{"compound": "La2Pd3PtSb4 (lanthanum palladium platinum antimonide)", "space_group": "P-4m2, #115", "method": "r²SCAN", "volume [Å³/atom]": 23.0}
{"compound": "Pd2Ni intermetallic", "space_group": "I4/mmm, #139", "system": "(100) slab, 5.4 Å slab", "method": "MEAM (force field)", "surface energy [J/m2]": 1.65}